According to OFR2, MoSi2-type Al2Os has a calculated Eg of 0.32 eV. At the r²SCAN+rVV10 level, CeCsTeS (P-6m2, No. 187) shows a first-neighbor distance r(Ce–S) of 2.92 Å, a first-neighbor distance r(Ce–Te) of 3.18 Å, a first-neighbor distance r(Cs–S) of 3.56 Å and a first-neighbor distance r(Cs–Te) of 3.75 Å. At the DFT (r2SCAN) level, PdPt4Fe5 (P4/mmm, No. 123) shows a density of states N(E) averaged over approximately EF ± 0.2 eV of 0.609 states/eV per atom, a near-EF spin polarization of -57.10 %, a Voigt–Reuss–Hill shear modulus of 82.54 GPa, a Hill-averaged Young's modulus of 218.5 GPa, an elastic constant C11 of 364.1 GPa and an elastic constant C12 of 85.93 GPa. At the DFT (r2SCAN) level, the 193Ir Mössbauer resonance in Ir5Ca2Si4 (Fmmm, No. 69) shows a mean IS (vs. metallic Ir) of 0.08 mm/s. At the DFT (r2SCAN) level, Sr2Au4GeSi3 (P-4m2) shows a G of 30.9 GPa, a Young's modulus E of 83.2 GPa, a lateral contraction ratio ν of 0.35, a mass per unit volume of 9.13 g/cc, an incompressibility K of 90.0 GPa and a universal anisotropy index A^U of 0.08. At the r²SCAN+rVV10 with HSE06 band edges level, the cubic SrZrO3 (110)/Cu2SiS3 (010) interface shows an Ev(SrZrO3) - Ev(Cu2SiS3) of -2.51 eV and an Ec(SrZrO3) - Ec(Cu2SiS3) of -0.17 eV. According to r²SCAN+rVV10, HgTl2Cl2 (Cmcm, No. 63) has an E above hull of 62 meV per atom, a cohesive energy (E_coh) of 2.52 eV atom⁻¹, a mass per unit volume of 7.96 g/cc and a formation energy per atom including spin-orbit coupling of -0.830 eV atom⁻¹. At the hybrid DFT (HSE06) level, Ti2InBa3O9 (P-3m1, No. 164) shows a maximum absolute local magnetic moment on O (atomic-sphere integration) of 0.27 μ_B. According to r²SCAN+rVV10 with HSE06 band edges, F-43m ScPtSb(110) on P42/mnm GeO2(110) has an Ev(ScPtSb) - Ev(GeO2) of 3.93 eV and an Ec(ScPtSb) - Ec(GeO2) of 0.96 eV. At the r²SCAN+rVV10 with HSE06 band edges level, Fm-3m GeTe(100) on P4/nmm CaHCl(001) shows an Ev(GeTe) - Ev(CaHCl) of 2.89 eV and an Ec(GeTe) - Ec(CaHCl) of -1.75 eV. According to HSE06 + spin-orbit coupling, Mo3Te2S4 (P3m1, No. 156) has an intrinsic charge-carrier density (ni, 300 K) of 3.3e+20 cm^-3, an intrinsic charge-carrier density (ni, 600 K) of 3.6e+20 cm^-3 and an intrinsic charge-carrier density (ni, 900 K) of 4.3e+20 cm^-3. At the r²SCAN+D3(BJ) level, substitutional Cu on the Ti site in titanium(IV) sulfide (P-3m1, No. 164) (1 of 9 replaced) shows a density of states N(E) averaged over approximately EF ± 0.4 eV of 0.262 states/eV per atom, a near-EF spin polarization of 13.63 %, a total spin magnetic moment of the cell of 1.873 μ_B and a maximum local spin moment of 0.508 μ_B.